- TaW7 [P4/mmm]: PET-OMat-S (machine-learned potential) unit-cell volume 131.0 Å³, number of formula units Z 1
- Al3PSb2 [P3m1]: B1WC unit-cell volume 309.5 Å³, number of formula units Z 2, volume per atom 25.79 Å³
- B2MoRe [Amm2]: DFT (PBEsol) unit-cell volume 80.16 Å³, number of formula units Z 2
- BiHfLiO6Ti [F-43m]: MACE-MPA-0+D3(BJ) (machine-learned potential) unit-cell volume 501.9 Å³, number of atoms in the cell 40
- Hf3NiPt2Si3 [P3m1]: r2SCAN meta-GGA unit-cell volume (9 atoms) 159.2 Å³
- BaBi2O6 [P-31m]: r²SCAN+rVV10 unit-cell volume (Z = 1) 154.9 Å³, volume per atom 17.21 Å³
- In2Ga5P3As4 [R3m]: GFN1-xTB (tight binding) unit-cell volume (hexagonal axes, Z = 3) 996.7 Å³
- AgAuCl3Cs [Ama2]: DFT (PBE) unit-cell volume (24 atoms) 839.2 Å³
- GaPtTe4 [C2/m]: r²SCAN+rVV10 unit-cell volume 310.2 Å³, number of formula units Z 2, volume per atom 25.85 Å³
- S3SeTi2 [P-3m1]: r2SCAN meta-GGA unit-cell volume 251.9 Å³, number of formula units Z 2
- BiCs2I6In [Fm-3m]: r2SCAN meta-GGA unit-cell volume 1989 Å³, number of formula units Z 4
- In2MgO6Sn [R3]: OFR2 unit-cell volume (hexagonal axes, Z = 3) 358.7 Å³
- NaSrLaTeO6 [F-43m]: DFT (PBE) unit-cell volume 543.4 Å³, number of atoms in the cell 40, volume per atom 13.59 Å³
- As3B6Be [R-3]: r2SCAN meta-GGA unit-cell volume (hexagonal axes, Z = 6) 733.8 Å³
- ZrSnO4 [Pc]: r2SCAN meta-GGA unit-cell volume 141.8 Å³, number of atoms in the cell 12, volume per atom 11.82 Å³
- Fe5Pt4Co [P4/mmm]: r2SCAN meta-GGA unit-cell volume 134.4 Å³, number of atoms in the cell 10
- C24H12B2N4O4 [P-1]: r²SCAN+rVV10 unit-cell volume 484.8 Å³, number of atoms in the cell 46
- yttrium sesquitelluride (Y2Te3) [Fddd]: HSEsol unit-cell volume (Z = 16) 2711 Å³, volume per atom 33.89 Å³
- B2Ga4P5Sb [P3m1]: r2SCAN meta-GGA unit-cell volume 221.5 Å³, number of formula units Z 1
- CdSb2Br2 [P-3m1]: r²SCAN+D4 unit-cell volume 163.5 Å³, number of atoms in the cell 5, volume per atom 32.70 Å³
- CuF8KPb2 [P-1]: r2SCAN meta-GGA unit-cell volume (12 atoms) 201.0 Å³
- Ba3Ga2N6Sr3 [P-6]: r2SCAN meta-GGA unit-cell volume 296.7 Å³, number of formula units Z 1
- Ag3Al2La [Cmmm]: DFT (PBEsol) unit-cell volume (Z = 2) 235.2 Å³
- B3Ga3N5P [P3m1]: rev-vdW-DF2 unit-cell volume (Z = 1) 118.6 Å³, volume per atom 9.887 Å³